Computed values

[r2SCAN meta-GGA] Mg4RhCu (P4/mmm): unit-cell volume = 102.7 Å³, number of formula units Z = 1, volume per atom = 17.12 Å³
[r2SCAN meta-GGA] Li2PrGe2 (I4/mmm): unit-cell volume (10 atoms) = 199.9 Å³
[r2SCAN+rVV10] Ge3TeSe2 (P-3m1): unit-cell volume (Z = 2) = 307.4 Å³
[HSE06+D3] Sb2SeTe2 (P2/m): unit-cell volume = 305.4 Å³, number of formula units Z = 2, volume per atom = 30.54 Å³
[r2SCAN+D3(BJ)] KNaCdSiS2Se2 (P1): unit-cell volume = 194.0 Å³, number of formula units Z = 1, volume per atom = 24.25 Å³
[r2SCAN meta-GGA] Ta2NbRh3 (Pmma): unit-cell volume = 187.7 Å³, number of atoms in the cell = 12
[GGA-PBE] Sc5Al9Si4 (C2/m): unit-cell volume (36 atoms) = 622.4 Å³
[DFT-LDA] CuFeS2 (P-4m2) (remark: doubtful): unit-cell volume (4 atoms) = 61.92 Å³
[r2SCAN+rVV10] Ba2ZrTe2S2 (I4/mmm): unit-cell volume = 439.7 Å³, number of atoms in the cell = 14, volume per atom = 31.41 Å³
[r2SCAN meta-GGA] DyMn12 (I-4m2): unit-cell volume = 413.1 Å³, number of formula units Z = 2, volume per atom = 15.89 Å³
[r2SCAN+rVV10] In4SnO8 (C2/m): unit-cell volume (26 atoms) = 355.4 Å³
[HSE06 hybrid DFT] Sr3AlN3 (P6_3/m): unit-cell volume (Z = 2) = 267.5 Å³
[HISS+SOC] WIrGe (F-43m): unit-cell volume (12 atoms) = 203.3 Å³, volume per atom = 16.94 Å³
[r2SCAN meta-GGA] In2CCl2 (P-3m1): unit-cell volume = 101.3 Å³, number of formula units Z = 1
[HSEsol] Li5Te2Br (R3m): unit-cell volume (hexagonal axes) = 545.5 Å³, number of formula units Z = 3
[MACE-MPA-0 (machine-learned potential)] CuHg2GaTe4 (Cm): unit-cell volume (16 atoms) = 523.3 Å³, volume per atom = 32.70 Å³
[GGA-PBE] ScAl2 (P63/mmc): unit-cell volume (12 atoms) = 218.4 Å³
[r2SCAN meta-GGA] Nb2Cr2CN (P4mm): unit-cell volume = 67.73 Å³, number of atoms in the cell = 6
[HSEsol] TaNbIr (Fmmm): unit-cell volume (Z = 8) = 406.6 Å³, volume per atom = 16.94 Å³
[PET-OMAD-S (machine-learned potential)] Ag2CoAl (P4/mmm): unit-cell volume (Z = 1) = 56.65 Å³
[DFT-LDA] HgAg3 (Pm-3m): unit-cell volume (Z = 1) = 67.48 Å³
[GGA-PBEsol] V9Nb2 (C2/m): unit-cell volume = 303.9 Å³, number of atoms in the cell = 22, volume per atom = 13.81 Å³
[PET-OMAD-S (machine-learned potential)] ScAlN2 (P-3m1): unit-cell volume = 116.6 Å³, number of atoms in the cell = 12
[BLYP] wurtzite CdSe: unit-cell volume (4 atoms) = 126.2 Å³
[PET-OMAD-S (machine-learned potential)] TiSiC2 (P6_3mc): unit-cell volume (Z = 2) = 93.08 Å³, volume per atom = 11.64 Å³
[AM05] Sc2RuPt (P4/mmm): unit-cell volume (4 atoms) = 65.86 Å³, volume per atom = 16.47 Å³
[GGA-PBEsol] Na2SnBr4 (Cmmm): unit-cell volume (14 atoms) = 428.0 Å³
[r2SCANh] GaTi15O32 (P-4m2): unit-cell volume = 542.4 Å³, number of atoms in the cell = 48, volume per atom = 11.30 Å³
[PET-OMAD-S (machine-learned potential)] Bi2Se2Te (Immm): unit-cell volume (10 atoms) = 337.1 Å³, volume per atom = 33.71 Å³
[MS-PBEl] Mg3AuAg2 (P4/mmm): unit-cell volume (6 atoms) = 107.5 Å³
[r2SCAN+U] Ni3MnO4 (R-3m): unit-cell volume (hexagonal axes, Z = 3) = 229.7 Å³, volume per atom = 9.570 Å³
[r2SCAN meta-GGA] CuPt-ordered In2SbAs (R3m): unit-cell volume (hexagonal axes) = 381.8 Å³, number of formula units Z = 3, volume per atom = 31.82 Å³